According to r2SCAN + SOC, holes in ZnIn2Se4 in I-4 has a thermoelectric power (TEP) at 900 K with doping of 1e+18 per cubic centimetre of 699 μV/K, a thermoelectric power (TEP) at 900 K with doping of 1e+19 per cubic centimetre of 501 μV/K, a thermoelectric power (TEP) at 900 K with doping of 1e+20 per cubic centimetre of 308 μV/K and a thermoelectric power (TEP) at 900 K with doping of 1e+21 per cubic centimetre of 142 μV/K.
According to HSE06 + SOC, holes in CeHf7O16 in P1 has a thermoelectric power (TEP) at 900 K with doping of 1e+18 per cubic centimetre of 790 μV/K, a thermoelectric power (TEP) at 900 K with doping of 1e+19 per cubic centimetre of 591 μV/K, a thermoelectric power (TEP) at 900 K with doping of 1e+20 per cubic centimetre of 394 μV/K and a thermoelectric power (TEP) at 900 K with doping of 1e+21 per cubic centimetre of 201 μV/K.